- As4Se6 (Fd-3m): r2SCAN+rVV10 unit cell volume (Z = 8) 2954 Å³
- ThOsSi (Pnma): r²SCAN unit-cell volume 230.3 Å³, number of atoms in the cell 12, volume per atom 19.19 Å³